Computed values

Compound	Symmetry	Functional	Result
V3NaCl8	R-3m, #166	r²SCAN+U+rVV10	ρλ along the worst axis 430 ×10⁻¹⁶ Ω m²; degree of transport spin polarisation 100 %
Ir2RhCo2Ca2B4	Fmmm, #69	DFT (r2SCAN)	ρλ along the worst axis 20.9 ×10⁻¹⁶ Ω m²
Pt4RhY	Cmmm, #65	DFT (r2SCAN)	ρλ along the worst axis 16.0 ×10⁻¹⁶ Ω m²
PdIr3Se8	C2/m	r²SCAN+rVV10	ρλ along the worst axis 27.3 ×10⁻¹⁶ Ω m²